tetragonal InZnAg₄ (space group #123) by r²SCAN -> wavelength at the reflectance minimum 460 nm, reflectivity at the dip wavelength 64 %
hexagonal TlZnNd (space group #194) by r²SCAN -> wavelength at the reflectance minimum 500 nm, reflectivity at the dip wavelength 44 %
Ti6AlSb2 (space group P-62m) by r²SCAN -> wavelength at the reflectance minimum 550 nm, reflectivity at the dip wavelength 45 %
tetragonal Mg₄CaSi₂ (space group #136) by r²SCAN -> wavelength at the reflectance minimum 410 nm, reflectivity at the dip wavelength 55 %